DFT results

Crystal  Space group  Functional  V/N [A^3/atom]
Sc7Sn3N2  I4/mmm  r2SCAN  19.3